First-principles data

| crystal | method | binding energy [meV/Å²] | spacing [Å] | interface dipole [eV] |
|---|---|---|---|---|
| CH on WS2 | r2SCAN+rVV10 | 15.6 | 2.71 | -0.0770 |